First-principles data

## RbYbP4O12 (P21/c, #14)
r²SCAN results
net magnetic moment μ: 0.06 μB/atom

## NaAc2InTe4 (P2/m, #10)
r2SCAN+rVV10 results
electron band mass: 0.51 m₀